Computed values

Compound	Space group	System	Theory	Remark	Magnetic moment per atom [Bohr magnetons per atom]	measured
Sc6Zn5Sn	Cmmm	-	r²SCAN	-	0.00	-
DySiZn	P-6m2	-	r²SCAN	-	1.69	-
Nb3S6Se2W	Imm2	-	r²SCAN+rVV10	-	0.16	-
Cr2Ge2STe3	R3m	-	r²SCAN	-	1.00	-
Ag3CoPd2Sc3Zn3	Imm2	-	r²SCAN+rVV10	-	0.10	-
V5MoCr4	P4/mmm	-	r²SCAN	-	0.00	-
YZrCu2	P4/mmm	-	r²SCAN	-	0.00	-
Cu2Mg7O9	P-1	-	r²SCAN	-	0.00	-
Cr5O8	C2/m	-	r²SCAN+U	-	0.62	-
Cs4I3Si	I-43m	-	SCAN	-	0.00	-
Cr2TiW	Fm-3m	-	r²SCAN	-	0.44	-
BaNiSr4	C2/c	-	r²SCAN	-	0.03	-
Ba24FeO40Sn7	C2	-	r²SCAN	the magnetic order is undecided	0.06	-
As2O4Zn	P21/c	-	r²SCAN	-	0.00	-
FeNa4O6Pt	C2	-	r²SCAN+U	-	0.33	-
Bi12K4Sn7Sr12	P-43n	-	r²SCAN+rVV10	-	0.00	-
Ga2Sc2Zn	C2/m	-	r²SCAN	-	0.11	-
ThCu2Si2	I4/mmm	-	r²SCAN	-	0.00	-
MnTiZr	Imma	-	r²SCAN	-	0.33	-
HfVSi4C6	Cm	-	r²SCAN	-	0.08	-
CrFe3Al2	Cmmm	-	r²SCAN	-	0.00	-
YCo3	R-3m	+1.6% uniaxial strain along [0001]	GGA-PBEsol	-	0.85	unstrained YCo3 (R-3m): saturation moment per atom 0.38 μB (crystalline, average Co moment)
MnS6Ti3	R-3	-	r²SCAN	-	0.32	-
Gd6I10Ir	P-1	-	r²SCAN+rVV10	-	0.00	-
FePdPt2	P4/mmm	uniaxial [110] strain of +1.5%	N12	-	1.05	-
FeIr6Mg	P4/mmm	-	r²SCAN	-	0.00	-
S5Se2Si2Sn4Te	P1	-	r²SCAN+rVV10	-	0.00	-
BaCr4O8Sr	P-31m	-	HSE	-	0.86	-
PtSc	R-3m	-	r²SCAN	-	0.00	-
FeI4	I-42m	-	r²SCAN	-	0.80	-
Sc5GeTe4	I4/m	-	r²SCAN+rVV10	-	0.00	-
V2ReS4Se2	P3m1	-	r²SCAN+D3(BJ)	-	0.28	-